Cr1 Eu1 H1 O5 (space group #14)
functional: r2SCAN
effective valence band density of states (300 K): 1.5e+21 cm^-3
E(VB) − E(VB−1) in the spin channel of the valence-band maximum: 0.00 eV
ΔE to VB top of opposite spin: 0.11 eV

Ba2 Cu5 S6 Y1 (space group #12)
functional: r2SCAN
sulfur 3p band centre (filled states only, valence band top at zero): -3.63 eV

Cr1 Hf1 Nb10 Te16 (space group #6)
functional: r2SCAN
K$_0$: 54 GPa

InAlN2 (space group Pna21), C on N's site, site 4a at 0.1 0.15 0.41
functional: r2SCAN with HSE06 band edges
unpaired-electron count n$_{unp}$ at a net charge of +1: 2
unpaired-electron count n$_{unp}$ at a net charge of 0: 1
unpaired-electron count n$_{unp}$ at a net charge of -1: 0.00

Nb1 O5 V1 (space group #62), Nb 3d5/2 core level
functional: HSE06
E$_B$ measured from E$_{VBM}$: 203.32 eV

RuO2 on GaN(10-10)
functional: r2SCAN
interfacial energy σ: -0.13 J/m²

In2 K4 O5 (space group #14)
functional: r2SCAN
atomic volume: 18.8 Å³ per atom

Au2 Pd5 Sn1 (space group #139)
functional: r2SCAN
density of states at the Fermi level: 0.17 per eV per atom

Nb3WMo2 (space group Cm), (010) surface, 8.0 Å film
functional: BEEF-vdW
electron work function: 4.03 eV

Mn7Sn (space group Fm-3m)
functional: PBEsol
remark: doubtful
atomic volume: 12.2 Å³ per atom

Ba1 Co2 Ge2 (space group #139)
functional: r2SCAN
Co quadrupolar coupling magnitude: 15.7 MHz
highest zero-field quadrupole resonance frequency of the Co nuclei: 3.37 MHz
main component V$_{zz}$ of the EFG tensor at Ge: 8.22 ×10²¹ V/m²
asymmetry parameter of the electric field gradient at Ge: 0.21
Ge quadrupolar coupling magnitude: 39.0 MHz
highest zero-field quadrupole resonance frequency of the Ge nuclei: 6.47 MHz

Cl12 Mn5 Zn1 (space group #12)
functional: HSE06
theoretical bandgap energy: 4.58 eV